Simulation summary

MgBe2Zn2S5 (space group R3m); HSE06; unit-cell volume (hexagonal axes): 544.9 Å³; number of atoms in the cell: 30
MgHf3N4 (space group Pm-3m); HISS; unit-cell volume (8 atoms): 89.40 Å³
rhombohedral Rh(NO<sub>2</sub>)<sub>3</sub> (space group R-3); r2SCANh; cell volume V (hexagonal axes): 682.2 Å³; number of formula units Z: 6
cubic EuPd<sub>3</sub>B (space group Pm-3m); PBEsol+U; unit cell volume (5 atoms): 79.85 Å³; volume per atom: 15.97 Å³
monoclinic Mn<sub>3</sub>F<sub>8</sub> (space group P2<sub>1</sub>/c); r2SCAN+U+rVV10; unit-cell volume (Z = 2): 286.4 Å³; volume per atom: 13.02 Å³
monoclinic Cs<sub>2</sub>KH<sub>6</sub>N<sub>3</sub> (space group Cm); HSE06; volume of the conventional unit cell (Z = 2): 428.1 Å³
monoclinic ordered ZnS<sub>0.75</sub>Te<sub>0.25</sub> (space group Cm); Stillinger-Weber (force field); cell volume V (16 atoms): 355.2 Å³
monoclinic Ba<sub>5</sub>Pb<sub>3</sub>Cl (space group C2/m); r2SCAN; unit cell volume (Z = 4): 1464 Å³
tetragonal ReMnAl<sub>2</sub>Ge<sub>2</sub> (space group P-4m2); PBEsol; unit cell volume: 93.66 Å³; number of atoms in the cell: 6
tetragonal KLi<sub>2</sub>SrH<sub>5</sub> (space group P4/mmm); r2SCAN; unit cell volume (9 atoms): 124.4 Å³
alpha-Ti<sub>3</sub>C<sub>2</sub>Si; WC; cell volume: 141.7 Å³; number of formula units Z: 2
orthorhombic ScInSe<sub>3</sub> (space group Cmc2<sub>1</sub>); r2SCAN+rVV10; unit-cell volume (20 atoms): 531.2 Å³